DFT results

Compound; Symmetry; Case; Theory; Remark; Result
Ruddlesden-Popper strontium orthotitanate; -; -; r²SCAN; -; "field gradient Vzz (Sr) -3.94 ×10²¹ V/m²; field gradient's asymmetry (Sr) 0.00; quadrupole coupling size (Sr) 29.1 MHz; highest NQR line (Sr) 4.85 MHz; field gradient Vzz (Ti) -0.41 ×10²¹ V/m²; field gradient's asymmetry (Ti) 0.00"
Ag2CdGeS4; Pmn21; antisite Ge on the Cd sublattice, at the defect's most favorable μ limit; r2SCAN with HSE06 band edges; further charges may be stable; formation energy with Fermi level in mid gap 0.69 eV
half-Heusler ScPdSb; -; -; r²SCAN; -; "shear modulus 51 GPa; Young's modulus 131 GPa"
Cs2AuCdI; P4/nmm; at 4 GPa; HSE06; -; lowest optical phonon at the zone centre (negative if imaginary) 11.82 cm⁻¹